At the r2SCAN meta-GGA level, Mn6GaGe [P4/mmm] shows a density of states within about 0.2 eV of the Fermi level of 0.663 states/eV per atom, a spin polarisation near the Fermi level of -16.43 % and a largest spin moment on one atom of 3.850 μB.

According to r²SCAN shifted to the HSE06 gap, Ca2InGaS5 [Cmc21, #36] has a refractive index at 589 nm (along a) of 2.53, a refractive index at 589 nm (along b) of 2.48 and a refractive index at 589 nm (along c) of 2.55.

According to r²SCAN+rVV10, F-43m CdS(100) on Fm-3m LaN(100) has a work of separation of 1.02 J/m², a shortest distance across of 2.20 Å and an interface dipole of 1.55 eV.

According to r²SCAN+U, LiLa2WO6 [P21/c, #14] has an electrons per atom (filled shells, O 2p) of 4.9 and a band centre from the valence band top (filled shells, O 2p) of -4.16 eV.

According to DFT (PBEsol), ZnTiGa2 [P4/mmm, #123] (on the lattice of MgTiGa2) has an elastic Debye temperature of 369.0 K.

According to r2SCAN meta-GGA, Ba4PbF10 [I4/mmm, #139] has an energy above hull of 4 meV/atom, a cohesive energy of 5.17 eV/atom, a density of 5.43 g/cm³ and a formation energy with spin-orbit coupling of -3.828 eV/atom.

According to r2SCAN meta-GGA, Ti2Ta4C3Sb3 [C2/c] has an energy of formation of -0.54 eV/atom.

According to r2SCAN meta-GGA, V3Ru4Cu [R-3m] has a reflectance (450 nm) of 65 %, a reflectance (550 nm) of 66 %, a reflectance (633 nm) of 65 % and a reflectance (650 nm) of 65 %.

According to r²SCAN+rVV10, NiZrTe2 [Cmce, #64] has a unscreened plasma energy of free electrons of 1.78 eV, a least unscreened plasma energy over polarisations of 1.15 eV, a lowest plasmon of 17.43 eV, a sunlight absorbed by an opaque piece of 60 %, a daylight through a 10 nm film of 43 % and a width of hyperbolic range of 0.00 eV.

According to r²SCAN+U, LiNiCo2F8 [Cmmm] has a site moments (Ni) of -1.73 μB and a site moments (Co) of 2.90 μB.

According to DFT-LDA, Zr4AgCu [P4/mmm, #123] has a density of states within about 0.2 eV of the Fermi level of 0.701 states/eV per atom.

At the r2SCAN meta-GGA level, Sc4Pd3Ga [R-3m, #166] shows an interband ε2 (3 eV) of 6.5 and an interband ε2 (5 eV) of 13.

According to r²SCAN with HSE06 band edges, substitutional Zr on the Er site in NaErS2 [R-3m, #166] (remark: further charges may be stable) has a zero phonon line (hole capture at charge 0) of 2.38 eV, a relaxation energy (hole capture at charge 0) of 0.46 eV, a mean phonon energy (hole capture at charge 0) of 33 meV, a lower bound on the Huang Rhys factor (hole capture at charge 0) of 13.9, a classical barrier to nonradiative capture (hole capture at charge 0) of 2.00 eV and an emission peak if radiative (hole capture at charge 0) of 1.92 eV.

At the r2SCAN meta-GGA level, Hf3Mo2Pt [P-3m1, #164] shows an interband ε2 (3 eV) of 15 and an interband ε2 (5 eV) of 11.

According to r²SCAN+U+rVV10, Cr(SO4)2Br [C2/m, #12] has a mean Bader charge (Cr) of 2.07 e, a mean Bader charge (S) of 4.09 e, a mean Bader charge (Br) of 0.33 e and a mean Bader charge (O) of -1.32 e.

At the r2SCAN meta-GGA level, BaAg2IrF8 [P2/m, #10] (+1.5% biaxial strain in the (100) plane) shows a longest distance from F to its first shell of neighbours of 2.924 Å and a strain normal to the (100) plane of -1.416 %.

At the r2SCAN meta-GGA level, SrEuCd2Pb2 [P3m1, #156] shows a volume of 29.8 Å³/atom.

At the r2SCAN meta-GGA level, Ca4MgTa3N8 [R-3m, #166] shows an electrons per atom (filled shells, Ta 5d) of 2.8, a band centre from the Fermi level (filled shells, Ta 5d) of -4.84 eV, an electrons per atom (filled shells, N 2p) of 4.5 and a band centre from the Fermi level (filled shells, N 2p) of -3.96 eV.

At the r2SCAN meta-GGA level, Cu6GaAl [P-6m2, #187] shows an energy of formation of -0.15 eV/atom.

At the r2SCAN meta-GGA level, EuPt2Si2 [I4/mmm, #139] shows a nearest neighbours (Si–Si) of 2.45 Å, a nearest neighbours (Pt–Si) of 2.46 Å and a nearest neighbours (Eu–Si) of 3.23 Å.

According to HSE06 hybrid DFT, FrNa2Bi [Pmmn, #59] has a computed band gap of 0.20 eV.

At the PET-OMAD-S (machine-learned potential) level, AgAu3Al [Cm, #8] shows an elastic Debye temperature of 156.8 K.

According to r2SCAN meta-GGA, Li2SiTe3 [Imm2, #44] (remark: doubtful: the cell is unstable against strain in DFT) has a bulk modulus of 26 GPa.

At the r2SCAN meta-GGA level, Sc3CoGa3 [C2/m, #12] shows a density of 5.24 g/cm³.